First-principles data

Crystal	Symmetry	Case	Method	Remark	Energy of formation for net charge +2 with the electron chemical potential at the VBM [eV]	Energy of formation for net charge +1 with the electron chemical potential at the VBM [eV]	Energy of formation for net charge 0 with the electron chemical potential at the VBM [eV]
CaCuN	P42/mmc	interstitial Ca, in the growth that favours it most	r2SCAN with HSE06 band edges	further charges may be stable	1.75	3.08	4.45